* hcp Sc, 4.5 GPa: DFT-PBEsol ρλ perpendicular to the c-axis 12.76 10⁻¹⁶ Ω m², ρλ along the c-axis 4.729 10⁻¹⁶ Ω m²
* L10 AuCu, ε_biax = +1% in the (001) plane: DFT-PBEsol ρλ perpendicular to the c-axis 7.466 10⁻¹⁶ Ω m², ρλ along the c-axis 8.672 10⁻¹⁶ Ω m², ΔE vs. the undeformed cell 1.025 meV/atom, average of the two in-plane principal stresses (tension taken as positive) 1.048 GPa
* rhombohedral TaVMoC2 [R3m]: DFT (r2SCAN) ρλ perpendicular to the c-axis 8.507 10⁻¹⁶ Ω m², ρλ along the c-axis 6.956 10⁻¹⁶ Ω m², isotropic Poisson ratio (VRH) 0.279, longitudinal wave velocity of the polycrystalline aggregate 6.807 km s⁻¹, transverse wave speed c_T in a polycrystalline solid 3.768 km s⁻¹, Debye temperature (elastic) 554.6 K
* AgCuTi2 [P3m1], on the lattice of AgCuAl2: DFT-PBEsol ρλ perpendicular to the c-axis 21.64 10⁻¹⁶ Ω m², ρλ along the c-axis 22.88 10⁻¹⁶ Ω m²
* B2 TiRu [Pm-3m], ε_biax = -0.5% in the (001) plane: PBE+rVV10L ρλ perpendicular to the c-axis 14.85 10⁻¹⁶ Ω m², ρλ along the c-axis 15.40 10⁻¹⁶ Ω m², ΔE vs. the undeformed cell 1.068 meV/atom, average of the two in-plane principal stresses (tension taken as positive) -2.304 GPa
* tetragonal TaMo3 [P4/mmm]: DFT (r2SCAN) ρλ perpendicular to the c-axis 7.898 10⁻¹⁶ Ω m², ρλ along the c-axis 7.749 10⁻¹⁶ Ω m²
* hexagonal HfNbN2 [P-6m2], keeping the HfWN2 lattice: DFT (r2SCAN) ρλ perpendicular to the c-axis 10.44 10⁻¹⁶ Ω m², ρλ along the c-axis 26.80 10⁻¹⁶ Ω m²
* hexagonal RuNbN2 [P-6m2]: DFT-PBEsol ρλ perpendicular to the c-axis 9.101 10⁻¹⁶ Ω m², ρλ along the c-axis 7.103 10⁻¹⁶ Ω m²
* hexagonal close-packed Ti, ε_biax = +1.6% in the (0001) plane: DFT-PBEsol ρλ perpendicular to the c-axis 11.80 10⁻¹⁶ Ω m², ρλ along the c-axis 10.70 10⁻¹⁶ Ω m², ΔE vs. the undeformed cell 4.850 meV/atom, average of the two in-plane principal stresses (tension taken as positive) 3.103 GPa
* hexagonal Os [P6_3/mmc]: DFT-PBE ρλ perpendicular to the c-axis 6.489 10⁻¹⁶ Ω m², ρλ along the c-axis 4.384 10⁻¹⁶ Ω m²
* trigonal Zr2HfN3 [P-3m1]: DFT-PBEsol ρλ perpendicular to the c-axis 6.939 10⁻¹⁶ Ω m², ρλ along the c-axis 7.763 10⁻¹⁶ Ω m², isotropic Poisson ratio (VRH) 0.249, longitudinal wave velocity of the polycrystalline aggregate 7.180 km s⁻¹, transverse wave speed c_T in a polycrystalline solid 4.150 km s⁻¹, Debye temperature (elastic) 604.8 K
* L10 TiAl, 4 GPa: DFT-PBEsol ρλ perpendicular to the c-axis 7.800 10⁻¹⁶ Ω m², ρλ along the c-axis 9.892 10⁻¹⁶ Ω m²